First-principles data

crystal; symmetry; method; result
Mg2Pt3Al9; Cmcm, #63; r²SCAN; ρλ product along the least favorable axis 54.4 ×10⁻¹⁶ Ω m²
MnAl6Si2; P-62m, #189; r²SCAN; ρλ product along the least favorable axis 69.8 ×10⁻¹⁶ Ω m²
Ti5WRh4; P4/mmm; r²SCAN; ρλ product along the least favorable axis 41.4 ×10⁻¹⁶ Ω m²
SrRh2SnBi; P4/nmm; r²SCAN; ρλ product along the least favorable axis 28.6 ×10⁻¹⁶ Ω m²
La2Rh6Sb; C2/m, #12; r²SCAN; ρλ product along the least favorable axis 34.3 ×10⁻¹⁶ Ω m²
Y2NiZn7; P-4m2, #115; r²SCAN; ρλ product along the least favorable axis 16.6 ×10⁻¹⁶ Ω m²
BaCuIn2; Cmcm; r²SCAN; ρλ product along the least favorable axis 24.8 ×10⁻¹⁶ Ω m²
YRhGe; Pnma, #62; r²SCAN; ρλ product along the least favorable axis 29.3 ×10⁻¹⁶ Ω m²
Sc3FeCo2; P4/mmm, #123; r²SCAN; "ρλ product along the least favorable axis 17.8 ×10⁻¹⁶ Ω m²; degree of spin polarization of the current 63 %"
W2Mn3Fe; R-3m, #166; r²SCAN; ρλ product along the least favorable axis 27.5 ×10⁻¹⁶ Ω m²
LiCdZnF6; P4_2nm, #102; r²SCAN; "ρλ product along the least favorable axis 572 ×10⁻¹⁶ Ω m²; degree of spin polarization of the current -100 %"
Sr6Au2In; Immm, #71; r²SCAN; ρλ product along the least favorable axis 64.0 ×10⁻¹⁶ Ω m²
parkerite-type Ni3Bi2S2; -; r²SCAN; ρλ product along the least favorable axis 32.4 ×10⁻¹⁶ Ω m²
Np2ClF6; Immm, #71; r²SCAN+U; "ρλ product along the least favorable axis 884 ×10⁻¹⁶ Ω m²; degree of spin polarization of the current 100 %"
Ca8Ga2Si; C2/m, #12; r²SCAN; "ρλ product along the least favorable axis 58.7 ×10⁻¹⁶ Ω m²; degree of spin polarization of the current 67 %"
MgAg2Ga; P6_3/mmc, #194; r²SCAN; ρλ product along the least favorable axis 20.9 ×10⁻¹⁶ Ω m²
Nb2FeRh9; P4/mmm; r²SCAN; "ρλ product along the least favorable axis 13.4 ×10⁻¹⁶ Ω m²; degree of spin polarization of the current -3 %"
Au2Ga13; P-1, #2; r²SCAN; ρλ product along the least favorable axis 16.9 ×10⁻¹⁶ Ω m²
LaAgSn; P63mc; r²SCAN; ρλ product along the least favorable axis 370 ×10⁻¹⁶ Ω m²
Pd5Cu2In; I4/mmm; r²SCAN; ρλ product along the least favorable axis 12.0 ×10⁻¹⁶ Ω m²
BaAgGa2Al; I-4m2, #119; r²SCAN; ρλ product along the least favorable axis 17.7 ×10⁻¹⁶ Ω m²
Mg3Ni4Ga; I4/mmm, #139; r²SCAN; "ρλ product along the least favorable axis 10.9 ×10⁻¹⁶ Ω m²; degree of spin polarization of the current 51 %"
Ca3Cu8Sn4; P6_3mc, #186; r²SCAN; ρλ product along the least favorable axis 32.5 ×10⁻¹⁶ Ω m²
TaNb4Al; C2/m, #12; r²SCAN; ρλ product along the least favorable axis 20.5 ×10⁻¹⁶ Ω m²